{"formula": "LaCu2Ga3", "sg": "P6/mmm", "xc": "HSE06", "volume of the unit cell [Å³]": 105.7, "number of atoms in the cell": 6}
{"formula": "CsCdBr3 (cesium cadmium tribromide)", "sg": "P6_3/mmc, hexagonal", "xc": "PBEsol", "unit cell volume (10 atoms) [Å³]": 337.0, "volume per atom [Å³]": 33.70}
{"formula": "AgGeIO6", "sg": "P-31c, trigonal", "xc": "r2SCAN", "cell volume V [Å³]": 231.8, "number of atoms in the cell": 18}
{"formula": "Mg2CdBN3", "sg": "P63/mmc", "xc": "TM", "unit cell volume (Z = 2) [Å³]": 191.5}
{"formula": "MgCdZn4S2Se4", "sg": "P1, triclinic", "xc": "r2SCAN", "conventional cell volume [Å³]": 276.9, "number of atoms in the cell": 12}
{"formula": "Y2CdH2", "sg": "I4/mmm, tetragonal", "xc": "PBEsol", "volume of the conventional unit cell (Z = 2) [Å³]": 167.4}
{"formula": "Sc3Ir2Cu", "sg": "Cmmm, orthorhombic", "xc": "r2SCAN", "unit cell volume [Å³]": 200.4, "number of formula units Z": 2}
{"formula": "Cu4SiGeTe6", "sg": "Cm, monoclinic", "xc": "BEEF-vdW", "unit cell volume [Å³]": 670.8, "number of formula units Z": 2}
{"formula": "TiFeIrAl", "sg": "F-43m, cubic", "xc": "rMS-RPBEl", "cell volume V (16 atoms) [Å³]": 211.7}
{"formula": "ordered CaGaAlSe3.5S0.5", "sg": "Pm, monoclinic", "xc": "r2SCAN+rVV10", "volume of the conventional unit cell [Å³]": 356.9, "number of atoms in the cell": 14}
{"formula": "CaAl2ZrO6", "sg": "P4/mmm, tetragonal", "xc": "MACE-MPA-0+D3(BJ) (machine-learned potential)", "unit-cell volume [Å³]": 97.81, "number of atoms in the cell": 10}
{"formula": "SrSnSe2", "sg": "P4/mmm", "xc": "r2SCAN", "unit-cell volume (Z = 1) [Å³]": 116.6}
{"formula": "HfW2TiO8", "sg": "Cmmm, orthorhombic", "xc": "PET-OMAD-S (machine-learned potential)", "conventional cell volume [Å³]": 270.4, "number of formula units Z": 2, "volume per atom [Å³]": 11.27}
{"formula": "Ti3GaB2", "sg": "P2/m", "xc": "PBE", "conventional cell volume [Å³]": 154.3, "number of atoms in the cell": 12}
{"formula": "Ta2W4Nb", "sg": "R-3m, rhombohedral", "xc": "SOGGA", "unit cell volume (hexagonal axes, Z = 3) [Å³]": 342.0, "volume per atom [Å³]": 16.28}
{"formula": "MgGeTe2", "sg": "P4/mmm", "xc": "HSE06", "conventional cell volume [Å³]": 104.8, "number of formula units Z": 1, "volume per atom [Å³]": 26.20}